Computed values

According to r2SCAN, Y4IrSn3 in Pmm2 has a C11 of 104 GPa, a C12 of 67.4 GPa, a C13 of 50.7 GPa, a C22 of 105 GPa, a C23 of 45.1 GPa and a C33 of 146 GPa.